Computed values

ZnNiAl4O8 [R3m] was studied in r2SCAN+U, where its E_hull equals 31 meV per atom and its calculated density equals 4.52 g/cc. SrPd(SeO3)2 [C2/c] was studied in r2SCAN, where its E_hull equals 0.0 meV per atom, its crystal binding energy relative to isolated atoms equals 4.19 eV/atom and its calculated density equals 4.68 g/cc. NaMn2Al5O12 [Pbam] was studied in r2SCAN+U, where its E_hull equals 0.0 meV per atom and its calculated density equals 3.89 g/cc. Within r2SCAN+U, K3MnO4 [I-42m] is found to have an E_hull of 67 meV per atom and a calculated density of 2.68 g/cc. In the lab, K3MnO4 (phase not stated) shows a density of 2.78 g/cm³. K3AgNp2O9 [P-3m1] was studied in r2SCAN, where its E_hull equals 83 meV per atom, its crystal binding energy relative to isolated atoms equals 4.92 eV/atom, its calculated density equals 5.99 g/cc and its formation energy with SOC equals -2.318 eV/atom. K2LiGaF6 [Fm-3m] was studied in r2SCAN, where its E_hull equals 0.0 meV per atom, its crystal binding energy relative to isolated atoms equals 4.26 eV/atom and its calculated density equals 3.59 g/cc. Within r2SCAN+rVV10, RbKAgCl3 [P2_1/m] is found to have an E_hull of 47 meV per atom, a crystal binding energy relative to isolated atoms of 3.18 eV/atom and a calculated density of 3.03 g/cc. Within r2SCAN, Li7CoN4 [P4_2/nmc] is found to have an E_hull of 0.0 meV per atom, a crystal binding energy relative to isolated atoms of 3.34 eV/atom and a calculated density of 2.56 g/cc. Rb3W2Cl9 [P63/mmc] was studied in r2SCAN+U+rVV10, where its E_hull equals 0.0 meV per atom and its calculated density equals 4.14 g/cc. Within r2SCAN+rVV10, N2O3 [P212121] is found to have an E_hull of 168 meV per atom, a crystal binding energy relative to isolated atoms of 3.67 eV/atom and a calculated density of 1.91 g/cc. As measured, N2O3 (solid) has a density of 1.782 g/cm³ (78 K). BaGeO3 [P-62m] was studied in r2SCAN, where its E_hull equals 77 meV per atom, its crystal binding energy relative to isolated atoms equals 5.31 eV/atom and its calculated density equals 4.76 g/cc. In experiments on BaGeO3 (hexagonal), the density is 4.73 g/cm³. AgInS2 [R3m] was studied in r2SCAN, where its E_hull equals 59 meV per atom, its crystal binding energy relative to isolated atoms equals 3.31 eV/atom and its calculated density equals 5.43 g/cc. In experiments on AgInS2 (chalcopyrite, I-42d), the density is 5 g/cm³ (X-ray). K2Cu3Zn(PO4)3F [P2_1/m] was studied in r2SCAN+U, where its E_hull equals 0.0 meV per atom and its calculated density equals 3.83 g/cc. Within r2SCAN+rVV10, Y7MnCl12 [R-3] is found to have an E_hull of 78 meV per atom, a crystal binding energy relative to isolated atoms of 4.62 eV/atom and a calculated density of 3.33 g/cc. BaCuInP2 [C2/m] was studied in r2SCAN, where its E_hull equals 63 meV per atom, its crystal binding energy relative to isolated atoms equals 3.67 eV/atom and its calculated density equals 5.13 g/cc. Within r2SCAN, TbErAc2O6 [P2_1/c] (remark: 4f levels left out) is found to have an E_hull of 0.0 meV per atom and a calculated density of 9.15 g/cc. Within r2SCAN+rVV10, Cs2CoSe2 [Ibam] is found to have an E_hull of 0.0 meV per atom, a crystal binding energy relative to isolated atoms of 3.41 eV/atom and a calculated density of 4.68 g/cc. Within r2SCAN+rVV10, C12H16N6NiO2S2 [P-1] is found to have an E_hull of 201 meV per atom, a crystal binding energy relative to isolated atoms of 4.67 eV/atom and a calculated density of 1.65 g/cc. RbTlCdO2 [C2/m] was studied in r2SCAN+rVV10, where its E_hull equals 117 meV per atom, its crystal binding energy relative to isolated atoms equals 3.12 eV/atom, its calculated density equals 6.55 g/cc and its formation energy with SOC equals -1.056 eV/atom. Within r2SCAN+rVV10, La4AuO4I3 [Amm2] is found to have an E_hull of 41 meV per atom, a crystal binding energy relative to isolated atoms of 5.93 eV/atom, a calculated density of 6.86 g/cc and a formation energy with SOC of -2.873 eV/atom. RbSmCdSe3 [Cmcm] was studied in r2SCAN+rVV10 (remark: 4f levels left out), where its E_hull equals 18 meV per atom and its calculated density equals 5.37 g/cc. Within r2SCAN+rVV10, PuBr2Cl5 [C2/m] is found to have an E_hull of 157 meV per atom, a crystal binding energy relative to isolated atoms of 2.88 eV/atom, a calculated density of 3.65 g/cc and a formation energy with SOC of -1.257 eV/atom. DyMoB4 [Pbam] was studied in r2SCAN (remark: 4f levels left out), where its E_hull equals 0.0 meV per atom and its calculated density equals 7.92 g/cc. Within r2SCAN, YbNiGa [Pnma] (remark: One compound that might be among its lowest competing phases, Yb2Ni5Ga5 (structure by analogy, space group Pm, with 36 atoms in its primitive cell), went uncalculated, so the energy above the hull may be too low) is found to have an E_hull of 0.0 meV per atom. RbNdTeSe [R3m] was studied in r2SCAN+rVV10 (remark: 4f levels left out), where its E_hull equals 12 meV per atom, its calculated density equals 5.12 g/cc and its formation energy with SOC equals -1.827 eV/atom. Within r2SCAN+rVV10, C8H11NO2S [P-1] is found to have an E_hull of 178 meV per atom, a crystal binding energy relative to isolated atoms of 4.62 eV/atom and a calculated density of 1.49 g/cc. Within r2SCAN+rVV10, LiTlHgS2 [C2/m] is found to have an E_hull of 55 meV per atom, a crystal binding energy relative to isolated atoms of 2.80 eV/atom, a calculated density of 6.67 g/cc and a formation energy with SOC of -0.601 eV/atom. Within r2SCAN, ThB4O8 [C2/c] is found to have an E_hull of 0.0 meV per atom, a crystal binding energy relative to isolated atoms of 7.06 eV/atom, a calculated density of 5.95 g/cc and a formation energy with SOC of -2.952 eV/atom. Na5Sm4Si4O16F [I-4] was studied in r2SCAN (remark: 4f levels left out), where its E_hull equals 0.0 meV per atom and its calculated density equals 4.85 g/cc. Within r2SCAN+rVV10, CeBiBr6 [C2/m] is found to have an E_hull of 69 meV per atom, a crystal binding energy relative to isolated atoms of 3.40 eV/atom, a calculated density of 4.84 g/cc and a formation energy with SOC of -1.379 eV/atom. V5F11 [P2_1/c] was studied in r2SCAN+U, where its E_hull equals 84 meV per atom and its calculated density equals 3.33 g/cc. HgPuO4 [P2_1/c] was studied in r2SCAN+U, where its E_hull equals 127 meV per atom and its calculated density equals 8.50 g/cc.